1. Al3Zr10N16 in R-3m: r2SCAN meta-GGA least plasma energy over polarisations 1.76 eV, ratio of the second-greatest to the greatest of the three principal plasma energies 1, share of sunlight that a flat surface absorbs 72 %, transmittance of daylight through a film 200 nm thick 4 %, plasmonic quality −ε1/ε2 at 555 nm 0.00, reflectance at 555 nm 25 %
2. Au$_{8}$Mg$_{6}$La$_{3}$Ca$_{3}$LiTe$_{6}$ in P4/nmm, wavelength: 633, thickness: 10: r2SCAN meta-GGA least plasma energy over polarisations 0.04 eV, ratio of the second-greatest to the greatest of the three principal plasma energies 1, reflectance at 633 nm 65 %, plasmonic quality −ε1/ε2 at 633 nm 0.89, lightness L* 81, redness a* -1
3. Mg2HfZr3N6 in C2: r2SCAN meta-GGA least plasma energy over polarisations 4.77 eV, ratio of the second-greatest to the greatest of the three principal plasma energies 0.93, share of sunlight that a flat surface absorbs 51 %, transmittance of daylight through a film 200 nm thick 10 %, plasmonic quality −ε1/ε2 at 555 nm 0.00, reflectance at 555 nm 8 %